r²SCAN predicts that AgNiS₄ (#13) has a reflectance trough wavelength of 500 nm and a reflectance at the dip of 26 %.
MS-B86bl gives InNi₄Pd (#187) a density of states N(E) averaged over approximately E_F ± 0.2 eV of 1.087 states/eV per atom, a spin polarization around the Fermi energy of -55.56 % and a maximum local spin moment of 0.502 μB.
r²SCAN predicts that GeLaRuSi₂ (#107) has a modulus of rigidity of 59.9 GPa, an elastic modulus (E) of 153 GPa, a Poisson ratio (ν) of 0.28, a ρ of 6.55 g/cm³, a bulk modulus (K) of 115 GPa and a universal anisotropy index (5G_V/G_R + K_V/K_R − 6) of 0.02.
HSE06 predicts that BFe₆P₂ (#189) (ferromagnetic) (remark: doubtful: it includes the strain energy of another functional's geometry) has a heat of formation of -0.14 eV per atom.